Simulation summary

With HSE06+D3, we obtain for TiSHCl (space group R3m) a CBM effective mass of 1.66 mₑ.
Calculations on a (110) slab of GaFeCaO4 (space group Cmcm) (a half-occupied layer of Ca termination above 2 O, from the bulk band edges) with r2SCAN+U yield a conduction band minimum below the vacuum level of 1.2 eV.
With r2SCAN+rVV10, we obtain for NpCs2O4 (space group I4/mmm) a compression modulus of 55 GPa.
Calculations on ThCuCsSe3 (space group Cmcm) with r2SCAN+rVV10 shifted to the HSE06 gap yield a long-wavelength refractive index of 2.39, a high-frequency dielectric constant of 5.72, a refractive index at 589 nm of 2.56, an optical birefringence (λ → ∞) of 0.209, a birefringence (λ = 589 nm) of 0.283 and a direct absorption edge (α = 1 μm⁻¹) of 3.00 eV.
With r²SCAN, we obtain for the (100) surface of PdAgAu2 (space group P4/mmm) (ending in AgAu over PdAu) an E_vac − EF of 4.7 eV.
With HSE06+SOC, we obtain for Zn3N2 (space group Ia-3) a Seebeck coefficient α at 600 K without doping of -595 μV/K and a Seebeck coefficient α at 900 K without doping of -376 μV/K.
Calculations on Ba3GaAlSi2 (space group Imm2) with r²SCAN yield a bare conduction-electron plasma energy Ep of 2.11 eV, a smallest principal Drude plasma energy ħω_p of 0.66 eV, a ħω of the lowest plasmon of 10.67 eV, a solar-weighted absorptance of an optically thick sample of 60 %, a daylight transmittance of a 10 nm film of 34 % and a spectral extent of optical hyperbolicity of 0.28 eV.
With r2SCAN+rVV10, we obtain for C7H13ClN2O (space group P-1) a compression modulus of 14 GPa.
Calculations on manganese substituting for silicon in 3C-SiC (space group F-43m) with the study of a defect (r2SCAN, along one configuration coordinate) yield a defect emission linewidth (FWHM) at T = 300 K of 0.39 eV and a Huang-Rhys factor of the defect of 3.9.
With MS1, we obtain for Sr4As3PF4 (space group Cm) (remark: doubtful: it includes the strain energy of another functional's geometry) a mixing enthalpy with respect to Cmcm SrAsF and Cmcm SrPF of 3.621 meV/atom.
Calculations on Sr2TeI2 (space group P-3m1) with r2SCAN+rVV10 yield a phonon cutoff frequency of 162 cm-1, a highest LO phonon frequency at Γ of 162 cm-1, an average phonon wavenumber of 88 cm-1, a Debye temperature from the mean phonon frequency of 168 K, a widest gap in the phonon density of states of 11 cm-1 and a ZPVE of 16.3 meV/atom.
With LDA, we obtain for thallium substituting for indium (next to 10 In and 2 Y) in In7Y (space group Fm-3m) (1 out of 28) a mean density of states in a window of roughly ±0.4 eV centred on EF of 0.486 states/eV per atom.
Calculations on Ca3Mg (space group Cmcm) (-0.75% uniaxial strain along [001]) with MEAM (force field) yield an average volume per atom of 37 Å^3/atom.
Calculations on Pb2Cs2ICl5 (space group Amm2) with r2SCAN+rVV10 yield a splitting of the top two valence bands of 1.09 eV.
Calculations on Hg3Se2F2 (space group I2_13) with G0W0@HSE06 yield a lowest direct HSE06+G0W0 bandgap of 3.52 eV and a smallest vertical gap relative to the band gap Eg, both from HSE06-based G₀W₀ of 0.06 eV.
With r²SCAN, we obtain for Fe4Mn3CrTi3Zr (space group R3m) a density of 6.68 g/cm³, an E_coh per atom of 4.42 eV atom⁻¹ and a DOS at the Fermi level of 0.565 per eV per atom.
Calculations on Ta2GaC MAX phase (space group P63/mmc) with r²SCAN yield a thermal expansion coefficient along the a axis at 300 K of 7.0 10⁻⁶/K, an axial thermal expansivity (1/b)(db/dT) at 300 K of 7.0 10⁻⁶/K and a coefficient of thermal expansion (CTE) in the c direction at 300 K of 6.3 10⁻⁶/K.
With r²SCAN, we obtain for GaZn3Pt4La2 (space group P-4m2) (remark: metallic, and in good metals electrons carry most of the heat) a bulk-to-shear modulus ratio of 5.36, a longitudinal sound velocity of 3.66 km s⁻¹, a shear wave velocity of 1.41 km s⁻¹, an average speed of sound of 1.60 km s⁻¹, a Debye characteristic temperature of 178 K and a theoretical minimum κL of 0.50 W/m·K.
With r2SCAN+rVV10, we obtain for InBa3N (space group P-1) a principal component of the electric field gradient at the indium site of 8.43 ×10²¹ V/m², an asymmetry parameter η of the In EFG tensor of 0.66, a magnitude of the In quadrupole coupling constant of 157 MHz, a max. NQR freq. (In) of 25.3 MHz, a principal component of the electric field gradient at the nitrogen site of 0.58 ×10²¹ V/m² and an asymmetry parameter η of the N EFG tensor of 0.46.
Calculations on TaSnTe2 (space group P6_3/mmc) with r2SCAN+rVV10 yield an average imaginary part of the interband relative permittivity (800–2500 nm) of 17.
Calculations on the nitrogen self-interstitial in Si2CN4 (space group Aea2) with r2SCAN with HSE06 band edges yield a (−2/−3) thermodynamic transition level above the valence band edge of 4.70 eV and a (−2/−3) thermodynamic transition level below the conduction band edge of 1.07 eV.
Calculations on Ba vacancy in Ba2MgMoO6 (space group Fm-3m) with r2SCAN with HSE06 band edges (remark: further charges may be stable) yield an unpaired electron count at charge +2 of 0.00, an unpaired electron count at charge -1 of 1 and an unpaired electron count at charge -2 of 0.00.
With r²SCAN, we obtain for Ru3Zr2Y (space group P-3m1) a shear modulus of 77 GPa and a tensile modulus of 199 GPa.
Calculations on Pt2HfSe6 (space group C2/m) with HSE12s yield a theoretical direct band gap of 1.459 eV.